{"formula": "Ni₅La₂B₄", "sg": "#12", "xc": "r2SCAN", "intrinsic London penetration depth from r²SCAN, with any correction for spin-orbit coupling [nm]": 83, "r2SCAN superconducting coherence length in the clean limit, including any spin-orbit correction [nm]": 1251, "λ × mean-squared phonon energy from r2SCAN (SOC correction included, if any) [meV²]": 486, "logarithmic average phonon frequency ω_log in r2SCAN, including any spin-orbit correction [meV]": 21.3}